First-principles data

According to PBEsol+DMFT, the (110) surface of TaMn2Si [Fm-3m] (4.1 Å film) has an electronic heat capacity coefficient γ of 54.16 mJ/(mol K²).

At the r2SCAN+U level, orthorhombic SrV3O7 [Pnma] shows a vibrational entropy (50 K) of 15 J/(mol K), a vibrational entropy (100 K) of 54 J/(mol K), a vibrational entropy (200 K) of 139 J/(mol K), a vibrational entropy (298 K) of 210 J/(mol K), a vibrational entropy (600 K) of 371 J/(mol K) and a vibrational entropy (1000 K) of 502 J/(mol K).

At the PBEsol+DMFT level, ZrWVN2 [Cc] shows an electronic heat capacity coefficient γ of 7.790 mJ/(mol K²).

At the r2SCAN level, cubic ScIrPtAl [F-43m] shows an energy above hull of 102 meV/atom, a cohesive energy of 6.18 eV/atom, a states at Fermi level of 0.54 per eV per atom, an unenhanced Sommerfeld coefficient of 5.04 mJ/(mol K²), a density of 12.32 g/cm³ and a formation energy with spin-orbit coupling of -1.050 eV/atom.

At the PBEsol+DMFT level, trigonal VTaP2 [P-3m1] (constrained to the VWP2 lattice) shows an electronic heat capacity coefficient γ of 6.132 mJ/(mol K²).

According to r2SCAN, orthorhombic Ca2Pt2Si [Fdd2] has an energy above hull of 0.0 meV/atom, a cohesive energy of 5.13 eV/atom, a states at Fermi level of 0.35 per eV per atom, an unenhanced Sommerfeld coefficient of 4.05 mJ/(mol K²), a density of 7.91 g/cm³ and a formation energy with spin-orbit coupling of -1.065 eV/atom.

According to r2SCAN, rhombohedral InSnO2 [R-3m] has an energy above hull of 107 meV/atom, a cohesive energy of 4.24 eV/atom, a states at Fermi level of 0.12 per eV per atom, an unenhanced Sommerfeld coefficient of 1.12 mJ/(mol K²), a density of 6.98 g/cm³ and a formation energy with spin-orbit coupling of -1.394 eV/atom.

At the r2SCAN level, Ba6Mg5In [Immm] shows an energy above hull of 40 meV/atom, a cohesive energy of 2.07 eV/atom, a states at Fermi level of 0.77 per eV per atom, an unenhanced Sommerfeld coefficient of 21.8 mJ/(mol K²) and a density of 3.56 g/cm³.